Computed values

According to DD-RSH-CAM, interstitial hydrogen in CuKS in Pnma has a (0/+1) thermodynamic transition level above the valence band edge of 2.58 eV, a (0/+1) thermodynamic transition level below the conduction band edge of 2.08 eV, a (−1/0) thermodynamic transition level above the valence band edge of 2.86 eV and a (−1/0) thermodynamic transition level below the conduction band edge of 1.80 eV.